Simulation summary

At the DFT-PBEsol level, Rh4Pt (R-3m) shows a conventional cell volume (hexagonal axes, 15 atoms) of 207.1 Å³.
According to rev-vdW-DF2, AgGa$_{6}$Br$_{6}$Cl$_{5}$ (P1, triclinic) has a conventional cell volume of 526.0 Å³ and a number of atoms in the cell of 18.